When MgBe3Ge4S8Cl8 (space group Cc) (temperature: 300) is calculated with Boltzmann equation in r2SCAN, the average relative linewidth ⟨Γ/ω⟩ at 300 K from the r2SCAN phonon Boltzmann equation is 1.80 % and the coherence fraction κC/(κP + κC) at 300 K from r2SCAN BTE calculations is 21.00 %.
We ran r²SCAN on the neutral O vacancy (VO) in Cu3 Mn3 O8 (space group C2/m, No. 12) and found that its vacancy-induced change in total magnetic moment is 2 μ_B.
We ran r²SCAN on NiPt2Sn8 (space group P-1) and found that its Ni 3d contribution to N(EF) in states per eV per Ni atom is 0.24, its Pt 5d contribution to N(EF) in states per eV per Pt atom is 0.19, its Sn 5s contribution to N(EF) in states per eV per Sn atom is 0.060 and its Sn 5p contribution to N(EF) in states per eV per Sn atom is 0.32.
When Mo1 Se6 Te2 W3 (space group P6̄m2, No. 187) (temp. 300 K) is calculated with r2SCAN+rVV10, the median phonon group velocity (heat-carrying modes, minimum-κ direction) is 1.3 km s⁻¹ and the median heat-carrier lifetime in the least thermally conductive direction is 140 ps.
When Ge1 Hg2 P4 Si1 (space group I4̄, No. 82) (temp. 300 K) is calculated with r²SCAN, the lattice thermal conductivity along the a axis within a single 100 nm grain is 1.4 W m⁻¹ K⁻¹, the intragrain lattice thermal conductivity along b for a grain size of 100 nm is 1.4 W m⁻¹ K⁻¹ and the c-axis κph within one 100 nm crystallite is 1.2 W m⁻¹ K⁻¹.
When a H interstitial neighboring an O interstitial (Hᵢ–Oᵢ) in β-trisilicon tetranitride is calculated with HSE06, the metastable charge-state transition level (+1/0) referenced to the VBM is 1.25 eV, the metastable charge-state transition level (+1/0) under the CBM is 4.52 eV, the metastable charge-state transition level (-2/-3) referenced to the VBM is 4.12 eV and the metastable charge-state transition level (-2/-3) under the CBM is 1.65 eV.
When Ca1 K2 Pa1 S4 (space group P2/m, No. 10) is calculated with r2SCAN+rVV10 shifted to the HSE06 gap, the refractive index n (λ → ∞) is 2.07, the clamped-ion dielectric permittivity ε(∞) is 4.27, the index of refraction n for 589 nm light is 2.17, the static electronic birefringence is 0.111, the 589 nm birefringence is 0.166 and the photon energy at which the direct absorption coefficient reaches 1 μm⁻¹ is 2.33 eV.
When Sc₂S₃ (scandium sesquisulfide) (space group Fddd, No. 70) (temp. 600 K) is calculated with r²SCAN, the phonon frequency at which cumulative κ_lat reaches 50% of the total is 63 cm-1 and the phonon frequency at which cumulative κ_lat reaches 90% of the total is 153 cm-1.